First-principles data

At the DFT-r2SCAN level, the α-Ga$_2$O$_3$(0001)–Ni$_2$In$_3$ interface shows an interface energy per unit area of 1.32 J/m2. At the r2SCAN+rVV10 with HSE06 band edges level, the cubic C(100)/cubic IrP$_3$(100) interface shows a valence-band edge of C above that of IrP$_3$ of -1.68 eV and a conduction-band edge of C above that of IrP$_3$ of 2.93 eV. According to r2SCAN+U, PtMnCa$_2$O$_6$ [C2/m] has an energy above the convex hull of 69 meV/atom, a density of 6.40 g/cc and a formation energy per atom including spin-orbit coupling of -2.162 eV per atom. At the DFT-r2SCAN level, Al$_5$ScY$_4$ [P4/mmm] shows an intraband plasma frequency of 3.36 eV, a r.m.s. Fermi speed of 5.20 ×10⁵ m/s, a ρ$_{0λ}$ product of 24.3 ×10⁻¹⁶ Ω m², a minimum plasma frequency of 2.83 eV, a max. plasma freq. of 3.59 eV and a resistivity–mean free path product along the best axis of 21.4 ×10⁻¹⁶ Ω m². According to DFT-HSE06, RuSbAs [Pmn2$_1$] has a calculated bandgap of 0.64 eV. According to DFT-r2SCAN, CeHf7O16 [P1] has a number of electrons in occupied 5d states per Ce atom of 1.4, a barycentre of the filled part of the Ce 5d band referenced to the valence band edge E$_v$ of -3.41 eV, a number of electrons in occupied 4f states per Ce atom of 0.9, a barycentre of the filled part of the Ce 4f band referenced to the valence band edge E$_v$ of -1.64 eV, a number of electrons in occupied 5d states per Hf atom of 1.6 and a barycentre of the filled part of the Hf 5d band referenced to the valence band edge E$_v$ of -3.34 eV. According to r2SCAN+U, WRbCsF$_6$ [P-31c] has a shortest W–F distance of 1.98 Å, a shortest Rb–F distance of 2.81 Å and a shortest Cs–F distance of 3.01 Å. At the r2SCAN+rVV10 with HSE06 band edges level, Bi(01-12)/1L-GaS (remark: this method failed a lab check: a barrier's change between two contacts, against spectra) shows a Schottky barrier Φ$_n$ of 0.617 eV and a Schottky barrier Φ$_p$ of 2.657 eV.